{"compound": "LiBa4CuO4(CO3)2", "space_group": "#121", "method": "DFT (r2SCAN)", "magnitude of CQ(Ba) [MHz]": 21.0, "position of the highest-frequency peak in the barium NQR spectrum [MHz]": 10.6, "zz component of the Cu electric-field-gradient tensor in its principal axis system [×10²¹ V/m²]": -8.81, "asymmetry parameter of the electric field gradient at Cu": 0.00, "magnitude of CQ(Cu) [MHz]": 46.9, "position of the highest-frequency peak in the copper NQR spectrum [MHz]": 23.4}
{"compound": "Ti-Cu-Zn compound TiCu2Zn", "space_group": "#123", "method": "DFT (r2SCAN)", "magnitude of CQ(Cu) [MHz]": 4.43, "position of the highest-frequency peak in the copper NQR spectrum [MHz]": 2.22, "zz component of the Zn electric-field-gradient tensor in its principal axis system [×10²¹ V/m²]": -0.09, "asymmetry parameter of the electric field gradient at Zn": 0.00, "magnitude of CQ(Zn) [MHz]": 0.260, "position of the highest-frequency peak in the zinc NQR spectrum [MHz]": 0.078}
{"compound": "Zr2VRu5B2 (zirconium vanadium ruthenium boride)", "space_group": "#127", "method": "DFT (r2SCAN)", "magnitude of CQ(V) [MHz]": 0.577, "position of the highest-frequency peak in the vanadium NQR spectrum [MHz]": 0.124, "zz component of the B electric-field-gradient tensor in its principal axis system [×10²¹ V/m²]": -0.01}
{"compound": "Ti-Pd-Au compound TiPdAu4", "space_group": "#12", "method": "DFT (r2SCAN)", "magnitude of CQ(Pd) [MHz]": 195, "position of the highest-frequency peak in the palladium NQR spectrum [MHz]": 58.1}
{"compound": "Sr2ScPd4Ge3 (strontium scandium palladium germanide)", "space_group": "#115", "method": "DFT (r2SCAN)", "magnitude of CQ(Sc) [MHz]": 16.0, "position of the highest-frequency peak in the scandium NQR spectrum [MHz]": 3.44}
{"compound": "Mg-Ru-Rh compound MgRuRh6", "space_group": "#123", "method": "DFT (r2SCAN)", "magnitude of CQ(Ru) [MHz]": 4.28, "position of the highest-frequency peak in the ruthenium NQR spectrum [MHz]": 1.28}
{"compound": "Sr-Ru-Ga compound Sr2Ru2Ga3", "space_group": "#12", "method": "DFT (r2SCAN)", "magnitude of CQ(Ru) [MHz]": 117, "position of the highest-frequency peak in the ruthenium NQR spectrum [MHz]": 32.9}
{"compound": "La-Ir-In compound LaIrIn", "space_group": "#189", "method": "DFT (r2SCAN)", "magnitude of CQ(In) [MHz]": 101, "position of the highest-frequency peak in the indium NQR spectrum [MHz]": 16.8}
{"compound": "Sr2CaTeO6", "space_group": "#148", "method": "DFT (r2SCAN)", "magnitude of CQ(O) [MHz]": 5.98, "position of the highest-frequency peak in the oxygen NQR spectrum [MHz]": 1.78}
{"compound": "In-Al compound In2Al", "space_group": "#140", "method": "DFT (r2SCAN)", "magnitude of CQ(Al) [MHz]": 2.54, "position of the highest-frequency peak in the aluminum NQR spectrum [MHz]": 0.761}
{"compound": "Mo(O2)F5", "space_group": "#71", "method": "r2SCAN+rVV10", "magnitude of CQ(O) [MHz]": 8.82, "position of the highest-frequency peak in the oxygen NQR spectrum [MHz]": 2.64}
{"compound": "Rb2VCl5F", "space_group": "#107", "method": "r2SCAN+U+rVV10", "magnitude of CQ(V) [MHz]": 5.29, "position of the highest-frequency peak in the vanadium NQR spectrum [MHz]": 1.13, "zz component of the F electric-field-gradient tensor in its principal axis system [×10²¹ V/m²]": 4.85, "asymmetry parameter of the electric field gradient at F": 0.00}